| Compound | Symmetry | Theory | Cell volume V (4 atoms) [Å³] | Volume per atom [Å³] |
|---|---|---|---|---|
| VRuPtAu | Pmmm | SOGGA | 57.19 | 14.30 |